{"formula": "CaYPt4Si4", "sg": "P4mm", "case": "(001) surface, ending in half a plane of Ca over Pt and, on the other side, ending in half a plane of Ca over Si", "xc": "DFT (r2SCAN)", "mean surface energy [J/m²]": 1.43, "mean tensile surface stress averaged over directions [N/m]": 0.0}
{"formula": "orthorhombic SrCuO2", "xc": "r²SCAN+rVV10", "volume [Å³/atom]": 13.3}